DFT-r2SCAN predicts that Ni<sub>2</sub>Ta (Fd-3m) has a maximum magnetic moment on an individual atom of 0.41 μ_B, a spontaneous magnetization of 0.34 T, a magnitude of the spin polarisation of the Fermi-level density of states of 41 % and a ferromagnetic stabilization energy relative to the lowest competing magnetic order of 23 meV per magnetic atom. DFT-HSE06 gives Mo<sub>2</sub>NiO<sub>6</sub> (Pbcn) a maximum magnetic moment on an individual atom of 1.69 μ_B and a spontaneous magnetization of 0.00 T. r²SCAN+U gives FeCdF<sub>4</sub> (I4/mcm) a maximum magnetic moment on an individual atom of 3.48 μ_B, a spontaneous magnetization of 0.00 T and a ferromagnetic stabilization energy relative to the lowest competing magnetic order of -3 meV per magnetic atom. r²SCAN+U gives CrFeBi<sub>2</sub>O<sub>6</sub> (Pc) a maximum magnetic moment on an individual atom of 3.90 μ_B, a spontaneous magnetization of 0.00 T and a ferromagnetic stabilization energy relative to the lowest competing magnetic order of -87 meV per magnetic atom. DFT-r2SCAN predicts that NiLiF<sub>4</sub> (Cmmm) has a maximum magnetic moment on an individual atom of 0.87 μ_B, a spontaneous magnetization of 0.00 T and a ferromagnetic stabilization energy relative to the lowest competing magnetic order of -10 meV per magnetic atom. DFT-r2SCAN gives OsReO4 (Cmmm) a maximum magnetic moment on an individual atom of 1.13 μ_B, a spontaneous magnetization of 0.18 T and a magnitude of the spin polarisation of the Fermi-level density of states of 34 %. r²SCAN+U predicts that BiFe3O3(TeO3)3 (R3c) has a maximum magnetic moment on an individual atom of 3.77 μ_B, a spontaneous magnetization of 0.00 T and a ferromagnetic stabilization energy relative to the lowest competing magnetic order of -13 meV per magnetic atom. DFT-r2SCAN predicts that OsLiK<sub>2</sub>O<sub>6</sub> (Fmm2) has a maximum magnetic moment on an individual atom of 0.80 μ_B, a spontaneous magnetization of 0.00 T and a ferromagnetic stabilization energy relative to the lowest competing magnetic order of -3 meV per magnetic atom. r²SCAN+U predicts that Co<sub>2</sub>(SO<sub>4</sub>)<sub>2</sub>(OH)·H<sub>2</sub>O (P1) (remark: the magnetic order is undecided) has a maximum magnetic moment on an individual atom of 2.93 μ_B, a spontaneous magnetization of 0.07 T and a ferromagnetic stabilization energy relative to the lowest competing magnetic order of 0.0 meV per magnetic atom. DFT-r2SCAN gives ZnFeKAs<sub>2</sub> (I-4m2) a maximum magnetic moment on an individual atom of 3.26 μ_B, a spontaneous magnetization of 0.00 T and a ferromagnetic stabilization energy relative to the lowest competing magnetic order of -387.9 meV per magnetic atom. DFT-r2SCAN predicts that LiGd2MoO6 (P-1) has a maximum magnetic moment on an individual atom of 6.85 μ_B, a spontaneous magnetization of 0.00 T and a ferromagnetic stabilization energy relative to the lowest competing magnetic order of -3 meV per magnetic atom. r²SCAN+U gives Cs2AgNiF6 (Pmc21) a maximum magnetic moment on an individual atom of 1.72 μ_B, a spontaneous magnetization of 0.00 T and a ferromagnetic stabilization energy relative to the lowest competing magnetic order of -98 meV per magnetic atom. r²SCAN+U predicts that Mo<sub>2</sub>MnO<sub>4</sub> (Fd-3m) has a maximum magnetic moment on an individual atom of 4.09 μ_B and a spontaneous magnetization of 0.00 T. DFT-HSE06 gives MoTaO<sub>4</sub> (I4<sub>1</sub>md) a maximum magnetic moment on an individual atom of 1.61 μ_B, a spontaneous magnetization of 0.00 T and a ferromagnetic stabilization energy relative to the lowest competing magnetic order of -36 meV per magnetic atom. DFT-r2SCAN predicts that LaMoZn12 (Fm-3c) (remark: the magnetic order is undecided) has a maximum magnetic moment on an individual atom of 1.59 μ_B, a spontaneous magnetization of 0.15 T and a magnitude of the spin polarisation of the Fermi-level density of states of 6 %. DFT-r2SCAN predicts that RhRu<sub>2</sub>Li (P3m1) (remark: the magnetic order is undecided) has a maximum magnetic moment on an individual atom of 0.35 μ_B, a spontaneous magnetization of 0.03 T, a magnitude of the spin polarisation of the Fermi-level density of states of 7 % and a ferromagnetic stabilization energy relative to the lowest competing magnetic order of -0.1 meV per magnetic atom.